First-principles data

| Compound | Space group | Method | Result |
|---|---|---|---|
| Hf3C2N | I4/mmm, #139 | r2SCAN-L | unit-cell volume (Z = 2) 146.1 Å³ |
| ZrSnNa2Se3S | Pm, #6 | DFT-HSE06 | unit-cell volume (Z = 1) 194.7 Å³; volume per atom 24.33 Å³ |
| RuCo2CuNiAl5 | Amm2 | DFT-PBEsol | unit-cell volume 241.7 Å³; number of formula units Z 2 |
| FeCaPH | P4/nmm, #129 | DFT-r2SCAN | unit-cell volume (8 atoms) 117.6 Å³ |
| TaW2N3 | P4/mmm | DFT-r2SCAN | unit-cell volume (Z = 1) 71.00 Å³ |
| In2Pd4SnSbBi2 | Cm, #8 | optB88-vdW | unit-cell volume 476.8 Å³; number of formula units Z 2 |
| AlCdNO | Pmc21, #26 | DFT-HSE06 | unit-cell volume (8 atoms) 102.3 Å³ |
| CuAu7 | Fmmm, #69 | DFT-PBEsol | unit-cell volume 525.0 Å³; number of formula units Z 4 |
| Cd2ZnCl6 | P-3m1 | PET-OMAD-S+D3(BJ) (machine-learned potential) | unit-cell volume (Z = 1) 199.1 Å³; volume per atom 22.12 Å³ |
| Zr2CN4 | P-3m1, #164 | DFT (LDA) | unit-cell volume (Z = 1) 84.56 Å³ |
| CsCl-type CsBr | Pm-3m | DFT-PBEsol | unit-cell volume (2 atoms) 76.31 Å³; volume per atom 38.15 Å³ |
| Cr3RbSe3 | P63/m, #176 | DFT-r2SCAN | unit-cell volume 341.2 Å³; number of formula units Z 2 |
| SO2 | Aea2, #41 | r2SCAN+rVV10 | unit-cell volume 203.5 Å³; number of atoms in the cell 12 |
| VRbO2 | P212121, #19 | r2SCAN+U | unit-cell volume 272.2 Å³; number of formula units Z 4; volume per atom 17.01 Å³ |
| PtSnTe4 | Imma, #74 | DFT-PBEsol | unit-cell volume (24 atoms) 728.0 Å³; volume per atom 30.33 Å³ |
| CuSbTe2 | R-3m, #166 | MACE-MPA-0 (machine-learned potential) | unit-cell volume (hexagonal axes, Z = 3) 312.2 Å³ |
| ScAgS2 | Pnma, #62 | DFT-r2SCAN | unit-cell volume (16 atoms) 319.5 Å³ |
| GaZn2CuSe4 | R3m, #160 | DFT-r2SCAN | unit-cell volume (hexagonal axes, 24 atoms) 545.0 Å³; volume per atom 22.71 Å³ |
| Ti2NbPd8 | C2/m | DFT-r2SCAN | unit-cell volume 333.7 Å³; number of atoms in the cell 22; volume per atom 15.17 Å³ |
| MnFeGa | P3m1 | DFT-r2SCAN | unit-cell volume 79.44 Å³; number of formula units Z 2 |
| Cu5Pd5Sm2 | Cmmm, #65 | DFT-r2SCAN | unit-cell volume (Z = 2) 394.1 Å³ |
| SnGaCuSiO6 | R3, #146 | DFT-PBEsol | unit-cell volume (hexagonal axes) 305.8 Å³; number of formula units Z 3; volume per atom 10.19 Å³ |
| Hf2N | Pnnm, #58 | DFT-PBEsol | unit-cell volume (Z = 2) 90.23 Å³ |
| Al6Cu3Rh | P3m1, #156 | DFT-PBEsol | unit-cell volume 147.2 Å³; number of formula units Z 1 |